First-principles data

Formula	Space group	System	Method	Curie-Weiss temperature by the fit to orders in HSE06 [K]
ZnV3O7	Pnma	transition: Curie	HSE06 fit to orders	11